At the DFT-PBEsol level, BiTlMgH in #129 shows a net moment of 0.00 μB/atom.
At the DFT (r2SCAN) level, Nb$_2$SnNa$_3$N$_5$ in #160 shows a net moment of 0.00 μB/atom.
At the DFT (r2SCAN) level, InHf$_2$B in #194 shows a net moment of 0.00 μB/atom.
At the DFT (r2SCAN) level, K3Lu(PO4)2 in P-3m1 shows a net moment of 0.00 μB/atom.
At the r2SCAN+rVV10 level, HgAu$_2$C$_4$N$_4$ in #12 shows a net moment of 0.00 μB/atom.
At the DFT-PBE level, ScCu2Si2 in I4/mmm shows a net moment of 0.00 μB/atom.
According to DFT (r2SCAN), Rh$_7$Sc$_4$Ge$_6$ in #229 has a net moment of 0.00 μB/atom.
According to optB86b-vdW, tetradymite-type Hf$_2$PTe$_2$ in #166 has a net moment of 0.00 μB/atom.
At the DFT (r2SCAN) level, LiAgSn2Te3 in R3m shows a net moment of 0.00 μB/atom.
According to DFT (r2SCAN), HgPd$_2$Ni in #123 has a net moment of 0.00 μB/atom.
At the DFT (r2SCAN) level, CaCu2S2 in P-3m1 shows a net moment of 0.00 μB/atom.
At the DFT (r2SCAN) level, NiCoP in #216 shows a net moment of 0.00 μB/atom.
According to hybrid DFT (HSE06), RbK3Se2 in P42/mcm has a net moment of 0.00 μB/atom.
At the r2SCAN+rVV10 level, vacancy-ordered double perovskite PdRb$_2$Br$_6$ shows a net moment of 0.00 μB/atom.
According to DFT-PBEsol, AlRu$_3$Y$_2$ in #194 (remark: the magnetic order is undecided) has a net moment of 0.19 μB/atom.
At the r2SCAN+rVV10 level, TlPN$_2$ in #122 shows a net moment of 0.00 μB/atom.
At the BEEF-vdW level, InPbI$_3$ in #63 shows a net moment of 0.00 μB/atom.
At the r2SCAN+rVV10 level, KSrP in P4/nmm shows a net moment of 0.00 μB/atom.
According to DFT (r2SCAN), Mo$_2$KSe$_4$ in #25 has a net moment of 0.00 μB/atom.
At the DFT (r2SCAN) level, ThLa$_2$O$_5$ in #166 shows a net moment of 0.00 μB/atom.
At the r2SCAN+U level, NiCsF$_4$ in #123 shows a net moment of 0.00 μB/atom.
At the r2SCAN+rVV10 level, SrSbSeF in #12 shows a net moment of 0.00 μB/atom.
At the DFT (r2SCAN) level, Cr$_2$Li$_2$O$_7$ in #162 shows a net moment of 0.00 μB/atom.
At the r2SCAN0 level, LiCl in F-43m shows a net moment of 0.00 μB/atom.